Simulation summary

Q: What does r²SCAN+U give for BaNpO$_{3}$ in #62?
A: The V$_{zz}$(Ba) is -8.12 ×10²¹ V/m², the EFG asymmetry parameter η at the Ba site is 0.04, the size of the Ba NMR quadrupolar coupling C$_{Q}$ is 46.3 MHz and the highest ν$_{NQR}$(Ba) is 23.2 MHz.

Task: estimate the DFT-r2SCAN result for SrCa4Pd5 in P4/mmm.
Answer: V$_{zz}$(Sr) -3.14 ×10²¹ V/m², EFG asymmetry parameter η at the Sr site 0.00, size of the Sr NMR quadrupolar coupling C$_{Q}$ 23.1 MHz and highest ν$_{NQR}$(Sr) 3.85 MHz

Task: estimate the r²SCAN+rVV10 result for LiTlCeBr$_{6}$ in #163.
Answer: V$_{zz}$(Li) -0.008 ×10²¹ V/m², EFG asymmetry parameter η at the Li site 0.00, size of the Li NMR quadrupolar coupling C$_{Q}$ 0.0081 MHz, highest ν$_{NQR}$(Li) 0.004 MHz, V$_{zz}$(Tl) -0.74 ×10²¹ V/m² and EFG asymmetry parameter η at the Tl site 0.00

Q: What does r²SCAN+rVV10 give for Hg3ZrS2Cl6 in P21/c?
A: The V$_{zz}$(Zr) is 2.06 ×10²¹ V/m², the EFG asymmetry parameter η at the Zr site is 0.31, the size of the Zr NMR quadrupolar coupling C$_{Q}$ is 8.78 MHz, the highest ν$_{NQR}$(Zr) is 2.59 MHz, the V$_{zz}$(S) is -8.63 ×10²¹ V/m² and the EFG asymmetry parameter η at the S site is 0.15.

Task: estimate the DFT-r2SCAN result for Mg$_{3}$Co$_{4}$Si$_{4}$ in #217.
Answer: V$_{zz}$(Mg) -3.00 ×10²¹ V/m², EFG asymmetry parameter η at the Mg site 0.00, size of the Mg NMR quadrupolar coupling C$_{Q}$ 14.4 MHz, highest ν$_{NQR}$(Mg) 4.32 MHz, V$_{zz}$(Co) -4.04 ×10²¹ V/m² and EFG asymmetry parameter η at the Co site 0.00

Q: What does DFT-r2SCAN give for Ca$_{4}$ZrN$_{4}$ in #2?
A: The V$_{zz}$(Zr) is -8.43 ×10²¹ V/m², the EFG asymmetry parameter η at the Zr site is 0.19, the size of the Zr NMR quadrupolar coupling C$_{Q}$ is 35.9 MHz and the highest ν$_{NQR}$(Zr) is 10.7 MHz.

Task: estimate the DFT-r2SCAN result for Ca$_{2}$YSbO$_{6}$ in #146.
Answer: V$_{zz}$(Y) 2.33 ×10²¹ V/m², EFG asymmetry parameter η at the Y site 0.00, V$_{zz}$(Sb) 0.71 ×10²¹ V/m², EFG asymmetry parameter η at the Sb site 0.00, size of the Sb NMR quadrupolar coupling C$_{Q}$ 9.30 MHz and highest ν$_{NQR}$(Sb) 2.79 MHz

Task: estimate the DFT-r2SCAN result for Hf2Co2Al in Cmmm.
Answer: V$_{zz}$(Hf) 9.94 ×10²¹ V/m², EFG asymmetry parameter η at the Hf site 0.65, size of the Hf NMR quadrupolar coupling C$_{Q}$ 810 MHz, highest ν$_{NQR}$(Hf) 166 MHz, V$_{zz}$(Co) 6.98 ×10²¹ V/m² and EFG asymmetry parameter η at the Co site 0.43

Q: What does DFT-r2SCAN give for BaPdGaAl in #160?
A: The V$_{zz}$(Al) is 3.41 ×10²¹ V/m², the EFG asymmetry parameter η at the Al site is 0.00, the size of the Al NMR quadrupolar coupling C$_{Q}$ is 12.1 MHz and the highest ν$_{NQR}$(Al) is 3.63 MHz.

Task: estimate the DFT-r2SCAN result for Ni$_{4}$PdAu in #216.
Answer: V$_{zz}$(Ni) 1.72 ×10²¹ V/m², EFG asymmetry parameter η at the Ni site 0.00, size of the Ni NMR quadrupolar coupling C$_{Q}$ 6.74 MHz, highest ν$_{NQR}$(Ni) 3.37 MHz, V$_{zz}$(Pd) 0.00 ×10²¹ V/m² and V$_{zz}$(Au) 0.00 ×10²¹ V/m²

Q: What does DFT-r2SCAN give for La$_{5}$Ni$_{5}$Cu$_{2}$ in #12?
A: The V$_{zz}$(Cu) is 6.63 ×10²¹ V/m², the EFG asymmetry parameter η at the Cu site is 0.34, the size of the Cu NMR quadrupolar coupling C$_{Q}$ is 35.3 MHz and the highest ν$_{NQR}$(Cu) is 18.0 MHz.

Task: estimate the DFT-r2SCAN result for β-CaGe$_{2}$.
Answer: V$_{zz}$(Ca) -0.08 ×10²¹ V/m², EFG asymmetry parameter η at the Ca site 0.00, size of the Ca NMR quadrupolar coupling C$_{Q}$ 0.079 MHz and highest ν$_{NQR}$(Ca) 0.017 MHz

Q: What does r²SCAN+U give for Ba2FeInO5 in Imma?
A: The V$_{zz}$(Ba) is 10.2 ×10²¹ V/m², the EFG asymmetry parameter η at the Ba site is 0.73, the size of the Ba NMR quadrupolar coupling C$_{Q}$ is 58.2 MHz, the highest ν$_{NQR}$(Ba) is 31.6 MHz, the V$_{zz}$(Fe) is -8.07 ×10²¹ V/m² and the EFG asymmetry parameter η at the Fe site is 0.09.

Q: What does r²SCAN+rVV10 give for C6H8ClNO in P21/c?
A: The V$_{zz}$(O) is 16.4 ×10²¹ V/m², the EFG asymmetry parameter η at the O site is 0.94, the size of the O NMR quadrupolar coupling C$_{Q}$ is 10.2 MHz, the highest ν$_{NQR}$(O) is 2.71 MHz, the V$_{zz}$(N) is 2.13 ×10²¹ V/m² and the EFG asymmetry parameter η at the N site is 0.17.

Q: What does r²SCAN+rVV10 give for NaTlCa$_{2}$Cl$_{8}$ in #10?
A: The V$_{zz}$(Na) is 0.52 ×10²¹ V/m², the EFG asymmetry parameter η at the Na site is 0.86, the size of the Na NMR quadrupolar coupling C$_{Q}$ is 1.32 MHz, the highest ν$_{NQR}$(Na) is 0.736 MHz, the V$_{zz}$(Tl) is 14.1 ×10²¹ V/m² and the EFG asymmetry parameter η at the Tl site is 0.27.

Q: What does r²SCAN+rVV10 give for Ba2ThI8 in C2/m?
A: The V$_{zz}$(Ba) is -3.92 ×10²¹ V/m², the EFG asymmetry parameter η at the Ba site is 0.99, the size of the Ba NMR quadrupolar coupling C$_{Q}$ is 22.4 MHz, the highest ν$_{NQR}$(Ba) is 12.9 MHz, the V$_{zz}$(Th) is -16.2 ×10²¹ V/m² and the EFG asymmetry parameter η at the Th site is 0.04.

Task: estimate the DFT-r2SCAN result for La2YMgCo in P4/mmm.
Answer: V$_{zz}$(Mg) -0.18 ×10²¹ V/m², EFG asymmetry parameter η at the Mg site 0.00, size of the Mg NMR quadrupolar coupling C$_{Q}$ 0.879 MHz, highest ν$_{NQR}$(Mg) 0.264 MHz, V$_{zz}$(Co) -10.2 ×10²¹ V/m² and EFG asymmetry parameter η at the Co site 0.00

Task: estimate the DFT-r2SCAN result for TiNb6Mn2 in C2/m.
Answer: V$_{zz}$(Ti) 1.82 ×10²¹ V/m², EFG asymmetry parameter η at the Ti site 0.86, size of the Ti NMR quadrupolar coupling C$_{Q}$ 10.8 MHz, highest ν$_{NQR}$(Ti) 2.14 MHz, V$_{zz}$(Mn) -1.95 ×10²¹ V/m² and EFG asymmetry parameter η at the Mn site 0.96

Q: What does DFT-r2SCAN give for TiRuRhIr in #47?
A: The V$_{zz}$(Ti) is -0.63 ×10²¹ V/m², the EFG asymmetry parameter η at the Ti site is 0.58, the size of the Ti NMR quadrupolar coupling C$_{Q}$ is 3.76 MHz and the highest ν$_{NQR}$(Ti) is 0.777 MHz.

Q: What does r²SCAN+rVV10 give for CsAg2I3 in Pnma?
A: The V$_{zz}$(Cs) is 3.92 ×10²¹ V/m², the EFG asymmetry parameter η at the Cs site is 0.16, the size of the Cs NMR quadrupolar coupling C$_{Q}$ is 0.325 MHz, the highest ν$_{NQR}$(Cs) is 0.070 MHz, the V$_{zz}$(Ag) is 4.12 ×10²¹ V/m² and the EFG asymmetry parameter η at the Ag site is 0.73.

Task: estimate the r²SCAN+U result for Cu$_{2}$Cr$_{2}$O$_{7}$ in #43.
Answer: V$_{zz}$(Cu) -12.5 ×10²¹ V/m², EFG asymmetry parameter η at the Cu site 0.24, size of the Cu NMR quadrupolar coupling C$_{Q}$ 66.3 MHz, highest ν$_{NQR}$(Cu) 33.4 MHz, V$_{zz}$(Cr) -4.79 ×10²¹ V/m² and EFG asymmetry parameter η at the Cr site 0.78

Task: estimate the r²SCAN+U result for FrMnFeF$_{6}$ in #74.
Answer: V$_{zz}$(Fe) 4.17 ×10²¹ V/m² and EFG asymmetry parameter η at the Fe site 0.19

Q: What does r²SCAN+rVV10 give for C$_{3}$H$_{7}$NO$_{2}$S in #14?
A: The V$_{zz}$(N) is 3.12 ×10²¹ V/m², the EFG asymmetry parameter η at the N site is 0.16, the size of the N NMR quadrupolar coupling C$_{Q}$ is 1.54 MHz, the highest ν$_{NQR}$(N) is 1.22 MHz, the V$_{zz}$(S) is -25.4 ×10²¹ V/m² and the EFG asymmetry parameter η at the S site is 0.61.

Task: estimate the r²SCAN+rVV10 result for K$_{2}$PtAs$_{2}$Se$_{6}$ in #147.
Answer: V$_{zz}$(K) -0.63 ×10²¹ V/m², EFG asymmetry parameter η at the K site 0.00, size of the K NMR quadrupolar coupling C$_{Q}$ 0.915 MHz, highest ν$_{NQR}$(K) 0.457 MHz, V$_{zz}$(As) -16.0 ×10²¹ V/m² and EFG asymmetry parameter η at the As site 0.00